First-principles data

r²SCAN run on BaIr2GaGe in I4mm, #107 finished: reflectance (450 nm) = 41 %, reflectance (550 nm) = 42 %, reflectance (633 nm) = 45 %, reflectance (650 nm) = 47 %
r²SCAN with HSE06 band edges run on Zn2GeSiN4 in I-4, #82, vacant nitrogen site, in equilibrium with the phases into which the crystal would decompose finished: formation energy with Fermi level at valence band top (charge +3) = -0.84 eV, formation energy with Fermi level at valence band top (charge +2) = -0.24 eV, formation energy with Fermi level at valence band top (charge +1) = 0.38 eV, formation energy with Fermi level at valence band top (charge 0) = 3.51 eV, formation energy with Fermi level at valence band top (charge -1) = 7.08 eV
r²SCAN+rVV10 run on NaAgSnBr6 in P312, #149 finished: electrons per atom (filled shells, Ag 4d) = 9.9, band centre from the valence band top (filled shells, Ag 4d) = -2.02 eV, electrons per atom (filled shells, Sn 5s) = 1.2, band centre from the valence band top (filled shells, Sn 5s) = -8.28 eV, electrons per atom (filled shells, Sn 5p) = 1.9, electrons per atom (filled shells, Br 4p) = 5.4
r²SCAN+U run on Cu2NiSiO5(001) surface in C2/m, #12, Cu termination above 2 O and, on the other side, O termination above 2 Cu finished: mean surface energy = 0.78 J/m², empty surface states below conduction bottom = 0.70 eV, mean tensile surface stress averaged over directions = 0.5 N/m
GGA-PBEsol run on GaAl2N3 in Imm2, #44 (remark: doubtful) finished: hole mass (harmonic mean over directions) = 0.574 m_e
DD-RSH-CAM run on Li3TlTiS4 in P-43m, #215, magnesium dopant on a lithium site finished: transition level above valence band (+1/0) = 2.88 eV, transition level below conduction band (+1/0) = 1.72 eV
r²SCAN with HSE06 band edges run on TiNb3O6 in R-3, O vacancy, site 18f at 0.03 0.21 0.67, in the growth that favours it most finished: formation energy with Fermi level in mid gap = 1.35 eV
r²SCAN run on 6H-Ba4Ta2O9 in P6_3/m, #176 (remark: without LO-TO splitting) finished: highest zone-center phonon frequency = 803 cm-1
GGA-PBEsol run on Pt2Pd2Fe3Co3 in Pmm2, 1 + 1 superlattice finished: formation energy = 0.0 eV/atom
r²SCAN run on Ba7Pd2In2 in Cmmm, #65 finished: formation energy = -0.4 eV/atom
r²SCAN+U, scaled to measurement run on LiBa3Zn4ScSi4TeO20 in C2, #5 finished: energy of Mn²⁺'s emission from r2SCAN+U = 2.15 eV
rVV10 run on HfPt2Te6 in R-3 (remark: without LO-TO splitting) finished: highest zone-center phonon frequency = 158 cm-1
r²SCAN+rVV10 run on Ba2CaGa2P4 in C2/m, at 600 K finished: lattice thermal conductivity = 1.5 W/(m K), isotopically pure lattice thermal conductivity = 1.5 W/(m K), lattice thermal conductivity in 100 nm grains = 1.2 W/(m K), lattice thermal diffusivity = 0.91 mm²/s, isochoric heat capacity = 1.64 MJ/(m³ K), heat capacity weighted anharmonic linewidth percent of frequency = 3.9
r²SCAN+rVV10 shifted to the HSE06 gap run on FrAuPo in Pmma, #51 finished: refractive index at 589 nm (along a) = 3.82, refractive index at 589 nm (along b) = 2.36, refractive index at 589 nm (along c) = 3.57
r²SCAN+rVV10 run on SrTl (110) on top of GaAs (110) finished: shortest distance across = 3.11 Å, interface dipole = -1.42 eV
r²SCAN+rVV10 with HSE06 band edges run on CdZnTe2 (100) [zincblende (110)]/OsSb2 (110) heterojunction finished: valence offset (film less substrate) = 0.27 eV, conduction offset (film less substrate) = 0.92 eV